Calculated properties

Crystal; Space group; Theory; Result
RaFeF₆; C2/m, No. 12; r2SCAN+U; site moments (Fe) 3.27 μB
Ba5Cu; Cm; DFT-r2SCAN; site moments (Cu) 0.10 μB
V₆MnSi; Pm3̄, No. 200; DFT-r2SCAN; "site moments (V) -0.27 μB; site moments (Mn) 2.24 μB"
Ag₂CuMnCl₆; R3, No. 146; r2SCAN+U+rVV10; "site moments (Cu) -0.29 μB; site moments (Mn) 4.38 μB"
V₅Cr₄Co; P4/mmm, No. 123; DFT-r2SCAN; site moments (Co) -1.21 μB
CeTeSe; Immm, No. 71; r2SCAN+rVV10; "site moments (Ce) 0.82 μB; site moments (Te) -0.03 μB; site moments (Se) -0.03 μB"
MnOCl3; P42/mnm; r2SCAN+U+rVV10; "site moments (Mn) 2.59 μB; site moments (O) -0.47 μB"
RbNp(SO₄)₂; P2₁/c, No. 14; r2SCAN+U; site moments (Np) 3.55 μB